We ran LDA on Cu2HgSnS2Se2 (C2) (remark: doubtful: it includes the strain energy of another functional's geometry) and found that its energy relative to the Fmm2 order is 0.031 meV/atom.